Calculations on Pr2Fe2O3Se2 in I4/mmm, #139 with r2SCAN meta-GGA yield a unit cell volume of 303.0 Å³ and a number of atoms in the cell of 18.
Calculations on BaLaBiZrO6 in R3, #146 with DFT (PBEsol) yield a cell volume (hexagonal axes) of 490.2 Å³, a number of atoms in the cell of 30 and a volume per atom of 16.34 Å³.
Calculations on Y2CoAl in P4/mmm with r2SCAN meta-GGA yield a cell volume of 87.04 Å³ and a number of atoms in the cell of 4.
With r2SCAN meta-GGA, we obtain for MgSc4Al6O16 in Cm a unit cell volume of 596.7 Å³ and a number of atoms in the cell of 54.
With r2SCAN meta-GGA, we obtain for rock-salt SnS in Fm-3m a volume of the unit cell of 196.3 Å³, a number of formula units Z of 4 and a volume per atom of 24.53 Å³.
Calculations on MgCd in Pmma, #51 with r2SCAN meta-GGA yield a volume of the conventional unit cell of 83.35 Å³, a number of atoms in the cell of 4 and a volume per atom of 20.84 Å³.
With r2SCANh, we obtain for SrAl2S4 (strontium thioaluminate) in Fddd, #70 a cell volume V (224 atoms) of 5248 Å³.
Calculations on La3PdSi3 in C2/m with r2SCAN meta-GGA yield a cell volume V of 685.4 Å³ and a number of formula units Z of 4.
Calculations on Pb2MgS3 in P-3m1, #164 with PET-OMat-S (machine-learned potential) yield a unit-cell volume (6 atoms) of 143.1 Å³.
Calculations on Co3Ni3GeSi2 in Pm, #6 with MACE-MPA-0 (machine-learned potential) yield a unit-cell volume (9 atoms) of 103.3 Å³.
Calculations on Cs2YbBrCl3 in Immm, #71 with PET-OMat-S (machine-learned potential) yield a unit cell volume of 523.2 Å³ and a number of atoms in the cell of 14.
Calculations on InGa3Al2N6 in C222, #21 with PET-OMAD-S (machine-learned potential) yield a conventional cell volume of 280.7 Å³ and a number of formula units Z of 2.
Calculations on CaMg3Se4 in Pm-3m, #221 with DFT-LDA yield a unit-cell volume (Z = 1) of 170.1 Å³.
With OFR2, we obtain for VMo2 in I4/mmm, #139 a volume of the unit cell of 87.64 Å³, a number of formula units Z of 2 and a volume per atom of 14.61 Å³.
Calculations on SrMgSnSe4 in Fdd2 with r2SCAN+D3 yield a unit cell volume (224 atoms) of 6395 Å³ and a volume per atom of 28.55 Å³.
Calculations on Y2Ga in Pmmn, #59 with r2SCAN meta-GGA yield a unit cell volume (12 atoms) of 306.7 Å³.
With r2SCAN+D3(BJ), we obtain for BiAs3S6 in P21/m a cell volume V (Z = 2) of 452.4 Å³.
Calculations on RbIO3 (rubidium iodate) in R3m, #160 with DFT (PBEsol) yield a volume of the conventional unit cell (hexagonal axes, Z = 3) of 267.9 Å³ and a volume per atom of 17.86 Å³.
Calculations on PbSnTe2 in R3m, #160 with r2SCAN meta-GGA yield a unit cell volume (hexagonal axes) of 406.8 Å³ and a number of formula units Z of 3.
Calculations on Zr2TiC3 in Immm with r2SCAN meta-GGA yield a unit cell volume (12 atoms) of 145.8 Å³.
With DFT (PBEsol), we obtain for V2STe2 in P-6m2, #187 a unit cell volume of 106.4 Å³ and a number of formula units Z of 1.
With EAM (force field), we obtain for TiPtAl2 in Fm-3m, #225 a volume of the unit cell (16 atoms) of 265.6 Å³ and a volume per atom of 16.60 Å³.
Calculations on CaCuOS in P4/nmm, #129 with PBEsol+D3(BJ) yield a unit cell volume of 133.9 Å³ and a number of atoms in the cell of 8.
With PET-MAD-S 1.6+D3(BJ) (machine-learned potential), we obtain for C16H6Cl2N4 in P2_1/c, #14 a volume of the conventional unit cell of 632.0 Å³, a number of formula units Z of 2 and a volume per atom of 11.29 Å³.
With r2SCAN meta-GGA, we obtain for WMoRu4Rh2 in Amm2, #38 a cell volume V of 223.8 Å³ and a number of formula units Z of 2.
Calculations on LiAgScAlSe4 in Ama2 with HSE06 hybrid DFT yield a volume of the conventional unit cell of 822.2 Å³, a number of atoms in the cell of 32 and a volume per atom of 25.69 Å³.
With DFT (PBEsol), we obtain for La2Ni2FeRuAl4 in P-4m2, #115 a unit cell volume (Z = 1) of 175.8 Å³.
Calculations on antiperovskite ZnCNi3 with DFT (PBEsol) yield a unit cell volume of 51.58 Å³ and a number of atoms in the cell of 5.
Calculations on Tl4O(CO3) in P21/m with r2SCAN meta-GGA yield a cell volume (Z = 2) of 361.6 Å³.
With r2SCAN-L, we obtain for In2STeSe in Cc a cell volume V of 630.6 Å³ and a number of atoms in the cell of 20.
With r2SCAN+rVV10, we obtain for AlSiS3 in P-31m a cell volume V of 195.9 Å³ and a number of formula units Z of 2.
Calculations on Hf3Co2Pt2Si5 in Pmm2 with DFT (PBEsol) yield a conventional cell volume (12 atoms) of 195.3 Å³.